DFT results

| crystal | space group | theory | unit cell volume (Z = 2) [Å³] | volume per atom [Å³] |
|---|---|---|---|---|
| Ca4Sc7ZrO16 | Pmc21 | r2SCAN | 663.6 | 11.85 |